Computed values

| crystal | symmetry | functional | result |
|---|---|---|---|
| Ni2(AsO4)F | Cc | r2SCAN+U | unit cell volume 732.8 Å³; number of formula units Z 8; volume per atom 11.45 Å³ |
| B1 barium sulfide | - | PET-OMat-S+D3(BJ) (machine-learned potential) | conventional cell volume (Z = 4) 260.8 Å³ |
| tetragonal AgAuZnSiS4 | I-4 | hybrid DFT (HSE06) | unit cell volume 332.5 Å³; number of atoms in the cell 16; volume per atom 20.78 Å³ |
| rhombohedral PbAl2SnO6 | R3 | DFT-PBEsol | cell volume (hexagonal axes) 328.1 Å³; number of formula units Z 3 |